Computed values

Task: estimate the Boltzmann equation in PET-OMat, on a structure that the potential relaxed and DFT didn't result for CdMnO2 (I-42d) (temperature: 300, grain: 50).
Answer: mean LTC in 50 nm grains at 300 K from Boltzmann transport calculations using a machine-learned force field 5.16 W m-1 K-1